When the (331) facet of L21 Ni$_{2}$FeGa is calculated with r2SCAN meta-GGA, the vacuum work function is 4.41 eV.